Calculated properties

| Compound | Symmetry | Method | Result |
|---|---|---|---|
| MnSi4 | I4/mmm | LDA | near-Fermi-level density of states (DOS, window half-width ≈ 0.4 eV) 0.559 states/eV per atom; spin polarization near EF -9.48 %; maximum spin magnetic moment on a single atom 0.337 μB |
| AlNiCoTi | P4222 | MVS | near-Fermi-level density of states (DOS, window half-width ≈ 0.4 eV) 0.780 states/eV per atom |